DFT results

| crystal | symmetry | method | local magnetic moment on Pu excluding 4f moments [Bohr magnetons] |
|---|---|---|---|
| trigonal SmPu2O6 | P-3m1, trigonal | r2SCAN meta-GGA | 3.23 |
| PmPuO4 | R-3m | r2SCAN meta-GGA | 2.85 |